We ran vdW-DF3-opt2 on NbRh (P2/m) and found that its unit cell volume is 93.64 Å³ and its number of formula units Z is 3.
When CuAu$_2$Ag$_6$Sn$_3$ (C2/m) is calculated with SOGGA, the cell volume is 419.8 Å³, the number of formula units Z is 2 and the volume per atom is 17.49 Å³.
When WMo$_2$Ge$_2$Si$_4$ (C2/m) is calculated with r²SCAN, the cell volume is 251.1 Å³, the number of atoms in the cell is 18 and the volume per atom is 13.95 Å³.
We ran r²SCAN on ScGaS3 (Pnma) and found that its cell volume (Z = 4) is 461.6 Å³.
We ran PET-MAD-S 1.6 (machine-learned potential) on rock-salt TaC (Fm$\bar{3}$m) and found that its unit cell volume is 88.77 Å³ and its number of atoms in the cell is 8.
We ran TM on W2MoNi (P4/mmm) and found that its unit-cell volume is 57.83 Å³, its number of atoms in the cell is 4 and its volume per atom is 14.46 Å³.
When V4MoW3 (Fmmm) is calculated with r²SCAN, the unit cell volume (32 atoms) is 465.8 Å³.
We ran PET-OMat-S (machine-learned potential) on In6Al2N7P (Cm) and found that its cell volume V (32 atoms) is 503.0 Å³ and its volume per atom is 15.72 Å³.
When Sc$_5$NiTl$_3$ (P6$_3$/mcm) is calculated with r²SCAN, the volume of the unit cell is 396.0 Å³ and the number of atoms in the cell is 18.
We ran PET-OMAD-S (machine-learned potential) on WO$_3$ (P$\bar{4}$2$_1$m) and found that its cell volume V is 222.9 Å³ and its number of atoms in the cell is 16.
We ran MACE-MPA-0+D3(BJ) (machine-learned potential) on ZrSiO$_4$ (F$\bar{4}$3m) and found that its cell volume V (Z = 4) is 575.5 Å³ and its volume per atom is 23.98 Å³.
When AuCu$_3$ (Pmm2) is calculated with PBEsol, the unit-cell volume is 51.76 Å³, the number of formula units Z is 1 and the volume per atom is 12.94 Å³.
When K2PtSeS (C2/c) is calculated with PBEsol, the unit cell volume is 502.1 Å³ and the number of atoms in the cell is 20.
We ran r²SCAN on Li$_4$IrO$_4$ (P2/c) and found that its unit cell volume (18 atoms) is 178.0 Å³.
When PdGa (P2$_1$3) is calculated with r²SCAN+D4, the unit-cell volume (8 atoms) is 116.7 Å³.
We ran r²SCAN on Ti8Al2Pb3N4 (Pm) and found that its volume of the unit cell is 510.0 Å³, its number of formula units Z is 2 and its volume per atom is 15.00 Å³.